First-principles data

Within optPBE-vdW, V5Sb4 (I4/m, #87) is found to have a calculated band gap of 0.00 eV.
Within r²SCAN+rVV10 with HSE06 band edges, cubic ZnSe(100) covered by monoclinic TaSb2(001) (remark: this method failed a lab check: a barrier's change between two metals on one substrate) is found to have an electron barrier of 0.85 eV and a hole barrier of 1.49 eV.
Within r²SCAN, the (111) surface of YbIn3 (Pm-3m) (5.3 Å film) (remark: doubtful) is found to have a work function of 3.60 eV.
Within r²SCAN+rVV10, PtTi2Te4 (C2/m, #12) is found to have a largest atomic moment of 0.68 μB, a magnetisation of 0.00 T, a size of the spin polarisation at Fermi level of 0.00 % and a lead of parallel spins over the best other order of -6 meV per magnetic atom.
Na3Sc3ZrSe8 (R-3m, #166) was studied in r²SCAN, where its electrons per atom (filled shells, Sc 3d) equals 1.6, its electrons per atom (filled shells, Zr 4d) equals 2.6, its electrons per atom (filled shells, Se 4p) equals 4.8 and its band centre from the valence band top (filled shells, Se 4p) equals -2.16 eV.
Within r²SCAN, TiSnO4 (Cm, #8) is found to have an elastic constant (C46) of 36.0 GPa.
Within r²SCAN, Sr2ScO3Cl (P4/nmm, #129) is found to have a shear modulus of 47.8 GPa, a Young's modulus of 119 GPa, a Poisson ratio of 0.25, a density of 4.29 g/cm³, a hydrostatic bulk modulus of 77.0 GPa and a universal anisotropy index of 0.36.
Within r²SCAN, Cs4RbF6 (R-3c, #167) is found to have an electrons per atom (filled shells, Cs 5p) of 5.9, a band centre from the valence band top (filled shells, Cs 5p) of -4.99 eV, an electrons per atom (filled shells, Rb 4p) of 6.0, a band centre from the valence band top (filled shells, Rb 4p) of -7.30 eV, an electrons per atom (filled shells, F 2p) of 5.7 and a band centre from the valence band top (filled shells, F 2p) of -0.57 eV.
Within r²SCAN, Ti2Pd9Te (P4/mmm, #123) is found to have a resistivity times mean free path along worst axis of 41.1 ×10⁻¹⁶ Ω m².
Within EAM (force field), TaPt3 (P4/mmm, #123) (remark: doubtful: it relaxed to a cell whose proportions differ from the given one's by over 8%) is found to have an elastic constant C44 of 48.25 GPa, a Poisson's ratio (Hill average) of 0.432, a longitudinal speed of sound in a polycrystal of 3.459 km/s, a transverse speed of sound in a polycrystal of 1.200 km/s and an elastic Debye temperature of 161.9 K.
Within PBEsol, ordered In0.5Ga0.5AlO3 (C2/c, #15) is found to have a calculated band gap of 1.86 eV.
Within r²SCAN, Ba3Nb4O12 (Im-3m, #229) (remark: metallic, and in good metals electrons carry most of the heat) is found to have an electronic thermal conductivity by Wiedemann Franz at 300 K of 39 W/(m K), a bulk over shear modulus of 1.68, a longitudinal sound speed of 7.52 km/s, a transverse sound speed of 4.33 km/s, a mean sound speed of 4.81 km/s, a Debye temperature of 594 K and a minimum lattice thermal conductivity of 1.6 W/(m K).